Simulation summary

Th₂Fe₁₇H₃ [#166] by r2SCAN → calculated fundamental gap including spin–orbit effects 0.00 eV
CaTi(BO₃)₂ [#148], p-type carriers by r2SCAN + spin-orbit coupling → thermoelectric power at room temperature and a carrier density of 1e+18 cm⁻³ 696 μV/K, thermoelectric power at room temperature and a carrier density of 1e+19 cm⁻³ 498 μV/K, thermoelectric power at room temperature and a carrier density of 1e+20 cm⁻³ 304 μV/K, thermoelectric power at room temperature and a carrier density of 1e+21 cm⁻³ 138 μV/K